Simulation summary

AMSET without the carriers' screening of phonons (r2SCAN's bands fitted to HSE06's, with spin-orbit coupling) gives α-HgS (temperature: 600, bands: hse06, carriers: electrons, doping: 19) a mobility of electrons at 600 K by AMSET of 14 cm²/(V s), a mobility of electrons at 600 K by AMSET along the second-best axis of 10 cm²/(V s), a share of polar phonons in the pure crystal's scattering of electrons at 600 K of 98 %, a rate at which polar phonons scatter electrons in the pure crystal at 600 K of 242.9 per ps, a mobility with 10¹⁹ electrons per cm³ at 600 K by AMSET of 13 cm²/(V s) and a conductivity with 10¹⁹ electrons per cm³ at 600 K by AMSET of 21 S/cm. AMSET without the carriers' screening of phonons (r2SCAN's bands fitted to HSE06's, with spin-orbit coupling) predicts that LaP₂ in Cc has a mobility of electrons at 600 K by AMSET of 31 cm²/(V s), a peak power factor with electrons at 600 K by AMSET of 8.2 μW/(cm K²), a Seebeck coefficient with 10¹⁹ electrons per cm³ at 600 K by AMSET of -316 μV/K, a peak figure of merit with electrons at 600 K for an assumed lattice of 0.37, a mobility of electrons at 600 K by AMSET along the second-best axis of 35 cm²/(V s) and a rate at which polar phonons scatter electrons in the pure crystal at 600 K of 89.4 per ps.